First-principles data

Q: What does Meep, on r2SCAN give for Ti6N5 in C2/m?
A: The image contrast of the mask's dense lines is 98.1 % and the two-pitch best-focus delta of the mask is 5.9 nm.

Q: What does Meep, on r2SCAN+rVV10 give for HfSnS<sub>2</sub> in P6<sub>3</sub>/mmc?
A: The image contrast of the mask's dense lines is 97.1 % and the two-pitch best-focus delta of the mask is 5.3 nm.